{"formula": "YPd2Al3 intermetallic", "sg": "#191", "xc": "LDA", "energy of formation [eV per atom]": -0.89}
{"formula": "HgBe4S5", "sg": "I-4", "xc": "r2SCAN+rVV10", "energy of formation [eV per atom]": -0.99}